According to GGA-PBEsol, CaLaAuGa (F-43m, #216) has a unit-cell volume (16 atoms) of 393.5 Å³. At the SevenNet-0 (machine-learned potential) level, Fe2Co7Pd3 (Cm, #8) (remark: doubtful: it relaxed to a cell whose proportions differ from the given one's by over 8%) shows a unit cell volume of 296.1 Å³, a number of atoms in the cell of 24 and a volume per atom of 12.34 Å³. At the r²SCAN level, Cs3AuF8 (P63mc, #186) shows a cell volume V (Z = 2) of 510.0 Å³. According to r²SCAN, Ba6Ga2Sb (Immm, #71) has a cell volume of 1565 Å³ and a number of formula units Z of 4.